Calculated properties

Q: What does r2SCAN give for CaZnF4 (space group I4_1/amd, No. 141)?
A: The m* of holes parallel to the (001) plane is 4.2 mₑ and the hole effective mass along the c axis is 16 mₑ.

Task: estimate the r²SCAN+rVV10 result for Tc2O7 (space group Pbca, No. 61).
Answer: hole effective mass along the a axis 1.6 mₑ, hole effective mass along the c axis 2.5 mₑ and m*h,b 38 mₑ

Q: What does r²SCAN+rVV10 give for Tl3PmSm2S6 (space group C2/m, No. 12)?
A: The hole effective mass perpendicular to the ab plane is 0.22 mₑ, the m*h,b is 0.52 mₑ and the hole effective mass along the a axis is 0.52 mₑ.

Task: estimate the r2SCAN result for K5SbO5 (space group C2, No. 5).
Answer: hole effective mass along the c axis 1.8 mₑ

Q: What does r²SCAN+rVV10 give for W3MoSe6S2 (space group P3m1, No. 156)?
A: The m* of holes parallel to the (001) plane is 0.78 mₑ and the hole effective mass along the c axis is 2.7 mₑ.

Task: estimate the r2SCAN result for Np3Se5 (space group Pnma, No. 62).
Answer: m*h,b 0.75 mₑ, hole effective mass along the c axis 7.0 mₑ and hole effective mass along the a axis 8.8 mₑ

Q: What does r2SCAN give for HgSnGeO5 (space group C2/c, No. 15)?
A: The hole effective mass at 5° from the a* axis is 3.4 mₑ, the m*h,b is 7.8 mₑ and the effective mass of holes at 5° to the c-axis is 8.3 mₑ.

Task: estimate the r²SCAN+rVV10 result for Rb4ScSbCl12 (space group P4/mmm, No. 123).
Answer: m* of holes parallel to the (001) plane 1.1 mₑ

Task: estimate the r2SCAN result for RbNa3Li12Si4O16 (space group I4/m, No. 87).
Answer: m* of holes parallel to the (001) plane 3.8 mₑ and hole effective mass along the c axis 4.2 mₑ

Task: estimate the r²SCAN+rVV10 result for C17H16N2O (space group P1, No. 1).
Answer: hole effective mass mh* at 13° from [100] 2.2 mₑ and hole mass mh at 12° off the b-axis 8.3 mₑ

Task: estimate the r2SCAN result for Hf2ON2 (space group P1, No. 1).
Answer: hole effective mass at 9° from [110] 1.6 mₑ, hole effective mass at 21° from [101] 4.0 mₑ and hole effective mass at 18° from [1−1−1] 5.2 mₑ

Task: estimate the r²SCAN+rVV10 result for K2NiSb2 (space group Cmcm, No. 63).
Answer: hole effective mass along the c axis 1.1 mₑ

Task: estimate the r²SCAN+rVV10 result for KAuS2 (space group P4/mbm).
Answer: m* of holes parallel to the (001) plane 1.8 mₑ and hole effective mass along the c axis 2.8 mₑ

Q: What does r2SCAN give for Sr2YbPaO6 (space group R-3m, No. 166)?
A: The m* of holes parallel to the (001) plane is 3.6 mₑ and the hole effective mass along the c axis is 3.6 mₑ.

Q: What does r²SCAN+rVV10 give for Cs3Pm2TbSe6 (space group C2/m)?
A: The hole effective mass along the a axis is 0.57 mₑ, the m*h,b is 0.58 mₑ and the hole effective mass perpendicular to the ab plane is 3.7 mₑ.

Q: What does r2SCAN give for gamma-Zn3(PO4)2?
A: The m*h,b is 1.4 mₑ, the effective mass of holes at 15° to the c-axis is 3.1 mₑ and the hole effective mass at 15° from the a* axis is 13 mₑ.

Q: What does r2SCAN give for Y6CrGe2S14 (space group P1, No. 1)?
A: The hole effective mass at 20° from [1−11] is 10 mₑ and the hole mass mh at 16° off the b-axis is 25 mₑ.

Q: What does r²SCAN+rVV10 give for K2Pu3Cl8 (space group C2/m, No. 12)?
A: The m*h,b is 1.4 mₑ, the effective mass of holes at 7° to the c-axis is 9.7 mₑ and the hole effective mass at 7° from the a* axis is 30 mₑ.

Task: estimate the r2SCAN result for InAlF4 (space group C2/c).
Answer: hole effective mass along the c axis 0.58 mₑ and m*h,b 1.4 mₑ

Task: estimate the r2SCAN result for Tl3Mg2ZnF9 (space group P-3m1).
Answer: m* of holes parallel to the (001) plane 1.9 mₑ and hole effective mass along the c axis 1.9 mₑ

Q: What does r²SCAN+rVV10 give for Na2TlPaTe4 (space group P2/m, No. 10)?
A: The hole effective mass perpendicular to the ab plane is 0.39 mₑ, the m*h,b is 1.3 mₑ and the hole effective mass along the a axis is 2.6 mₑ.

Task: estimate the r2SCAN result for Sr7Ir4O15 (space group P2_1, No. 4).
Answer: m*h,b 6.1 mₑ, hole effective mass at 2° from the a* axis 6.3 mₑ and effective mass of holes at 2° to the c-axis 36 mₑ

Q: What does r²SCAN+rVV10 give for RbIBr (space group I4/mmm, No. 139)?
A: The m* of holes parallel to the (001) plane is 1.6 mₑ and the hole effective mass along the c axis is 7.4 mₑ.

Q: What does r²SCAN+U+rVV10 give for Rb2MgMnBr6 (space group R-3m)?
A: The m* of holes parallel to the (001) plane is 1.4 mₑ.